r2SCAN+rVV10 predicts that iridium(III) bromide [C2/m] has a slope of E$_{g}$ versus pressure of -15.9 meV/GPa, a computed band gap volume deformation potential of 0.37 eV, a computed derivative of the smallest direct gap with respect to ln V of 2.09 eV and a hydrostatic bulk modulus of 23.4 GPa. HISS predicts that CsRbH$_{2}$S$_{2}$ [Pm] has a frequency of the lowest Γ-point optical mode (negative values denote imaginary frequencies) of 30.61 cm-1. HSE06 hybrid DFT predicts that C on O's site next to In on Ga's site in β-Ga2O3 [C2/m] (remark: C_O–In_Ga(+4) may not be converged; shallow levels aren't counted) has a highest stable charge state q$_{max}$ of 4 e. r2SCAN meta-GGA gives HfRuGe [P-62m] a pressure shift rate of the highest-frequency vibrational mode of 2.8 cm-1/GPa, a Grüneisen constant of the highest-frequency vibration of 1.99, a lowest mode Grüneisen parameter γ$_{i}$, excluding modes below 50 cm-1 of 1.22 and a K$_{0}$ of 202 GPa. HSE06 hybrid DFT predicts that Nb$_{2}$Mn$_{3}$Sn [R-3m] (remark: doubtful; without LO-TO splitting) has a top zone-centre optical mode of 371 cm-1. r2SCAN meta-GGA gives Sr$_{2}$Ir$_{3}$Ge$_{5}$ [Ibam] an average interband ε₂ between 800 and 2500 nm of 30. HSE06 hybrid DFT predicts that a vacancy on the O sublattice in Y$_{3}$ScO$_{6}$ [Ia-3] has an E(2+/+) - E$_{VBM}$ of 3.12 eV, an E$_{CBM}$ - E(2+/+) of 2.25 eV, an E(+/0) - E$_{VBM}$ of 4.17 eV, an E$_{CBM}$ - E(+/0) of 1.20 eV, an E(0/-) - E$_{VBM}$ of 5.11 eV and an E$_{CBM}$ - E(0/-) of 0.26 eV. r2SCAN+rVV10 predicts that Ga$_{2}$PSe [P3m1] has an incompressibility of 47 GPa. r2SCAN+U+rVV10 predicts that NaTi2I6 [C2] has an electric field gradient V$_{zz}$ at Na of -0.173 ×10²¹ V/m², a η of the EFG at Na of 0.04, a Na NQCC (absolute value) of 0.436 MHz and a highest zero-field quadrupole resonance frequency of the Na nuclei of 0.218 MHz. rVV10 gives CuAgSe$_{4}$O$_{10}$ [P-1] a Voigt–Reuss–Hill shear modulus of 14.97 GPa, an aggregate Young's modulus Y (VRH) of 37.91 GPa, a maximum site-projected spin moment of 0.478 Bohr magnetons, an AgSe$_{2}$O$_{5}$–CuSe$_{2}$O$_{5}$ mixing energy (C2/c endmembers as reference) of 1.389 meV atom⁻¹ and a ν$_{H}$ of 0.266. AM05 predicts that VMoNi$_{8}$ [P4/m] (+0.8% uniaxial strain along [100]) has an electronic density of states near the Fermi level (within about 0.2 eV) of 1.179 states/eV per atom. r2SCAN meta-GGA gives TaRuBe [P-62m] a Ru NQCC (absolute value) of 90.8 MHz and a highest zero-field quadrupole resonance frequency of the Ru nuclei of 25.4 MHz.